DFT results

Crystal, Space group, System, Functional, Remark, Result
CdHgSe₂, P3m1, holes, r2SCAN + spin-orbit coupling, "The undoped crystal's own electrons and holes change the coefficient by 10 μV/K or more up to 10¹⁹ per cm³ at 300 K, up to 10¹⁹ at 600 K and up to 10²⁰ at 900 K, and the second set's often at heavier doping and lower temperature too. Those values, of which some even have their sign reversed, hang on the gap, and on giving electrons and holes the same relaxation time. r2SCAN usually makes a gap too narrow. HSE06 gives these bands a gap of 0.47 eV", S at carrier concentration 1e+18 cm⁻³ and T = 900 K -87 uV/K; S at carrier concentration 1e+19 cm⁻³ and T = 900 K -26 uV/K; S at carrier concentration 1e+20 cm⁻³ and T = 900 K 233 uV/K; S at carrier concentration 1e+21 cm⁻³ and T = 900 K 126 uV/K
amorphous Si₄N₂O₅, -, Zr substitutional on Si (ZrSi), HSE06, this method missed its lab check in oxides; a learned potential made the glass; HSE06 spreads holes too much in silica; only 3 of 6 sites gave a value, "σ of the vertical level E − EV over sites, q = -1 → 0 1.15 eV"
ZnZr₃, Pmmm, -, optB86b-vdW, -, formation energy from the elements -0.13 eV atom⁻¹
InPt₃, P6₃/mmc, "neutral Pt monovacancy (VPt), 24-atom simulation cell, In-rich chemical potentials", PBEsol, -, formation energy 0.53 eV
Sn₂CuIr₂ZrHfLi, R3m, "temperature: 600, bands: hse06, carriers: holes, doping: 19", phonons at Γ and the response to a field (r2SCAN+rVV10), -, static relative permittivity supplied to AMSET 35.5; polar phonon effective energy ħω_eff 18 meV
Ir₇CrMg₈F₄₈, R3̄, -, HSE06, -, calculated band gap 0.50 eV
NbSc, P2₁/m, -, r²SCAN, -, Sc-site Vzz 1.70 ×10²¹ V/m²; asymmetry parameter of the electric field gradient at Sc 0.71; absolute value of eQV_zz/h at the scandium nucleus 9.05 MHz; max. NQR freq. (Sc) 1.84 MHz; Nb-site Vzz -3.69 ×10²¹ V/m²; asymmetry parameter of the electric field gradient at Nb 0.11
In₃Ag₂Mg₄, P1̄, -, r²SCAN, "metallic, and in good metals electrons carry most of the heat", Pugh's ductility index (B/G) 3.50; longitudinal wave speed cL 3.62 km s⁻¹; transverse elastic wave velocity vt 1.65 km s⁻¹; vm 1.86 km s⁻¹; T_Debye 201 K; κ_min 0.51 W/m·K
orthorhombic ZnGeN₂, -, temperature: 300, HSE06, -, "lattice part of the thermal conductivity parallel to c at 300 K (Boltzmann transport theory, HSE06 hybrid DFT) 68.18 W/m·K"
SnZn₂SiAs₄, I4̄, "In substitutional on Si (InSi), substitution level 1/4", HSE06, -, calculated widest band gap in the vicinity of the Fermi level 1.051 eV; calculated energy separation between the highest filled and lowest empty states 0.000 eV
Cu₂O, Imma, electrons, HSE06 + spin-orbit coupling, -, S at carrier concentration 1e+18 cm⁻³ and T = 600 K -355 uV/K; S at carrier concentration 1e+19 cm⁻³ and T = 600 K -171 uV/K; S at carrier concentration 1e+20 cm⁻³ and T = 600 K -60 uV/K
WCrLa₃O₆S₃, P6₃/m, -, r²SCAN, -, "single-axis rms displacement u_rms (La, 298 K) 0.075 Å; single-axis rms displacement u_rms (Cr, 298 K) 0.070 Å; single-axis rms displacement u_rms (W, 298 K) 0.059 Å; single-axis rms displacement u_rms (O, 298 K) 0.083 Å; single-axis rms displacement u_rms (S, 298 K) 0.078 Å"
K₃AsS₄, Pnma, -, r2SCAN+rVV10 shifted to the HSE06 gap, -, refractive index along the a axis at 589 nm 2.07; index of refraction for b-polarized light (589 nm) 2.08; refractive index nc at 589 nm 2.03
In3GaP3Sb, Amm2, "(010) surface, 12.5 Å film", r²SCAN, -, valence band maximum below the vacuum level 4.66 eV
Be₃ZnTe₄, P4̄3m, holes, r2SCAN + spin-orbit coupling, -, S at carrier concentration 1e+18 cm⁻³ and T = 900 K 607 uV/K; S at carrier concentration 1e+19 cm⁻³ and T = 900 K 409 uV/K; S at carrier concentration 1e+20 cm⁻³ and T = 900 K 221 uV/K; S at carrier concentration 1e+21 cm⁻³ and T = 900 K 85 uV/K
LaRbO₂, R3̄m, -, r²SCAN, -, calculated band gap 3.87 eV